Simulation summary

1. KYHf2O6 (Amm2): GGA-PBE unit cell volume (20 atoms) 280.3 Å³, volume per atom 14.02 Å³
2. cubic SrCl2: GGA-PBE unit cell volume (12 atoms) 349.1 Å³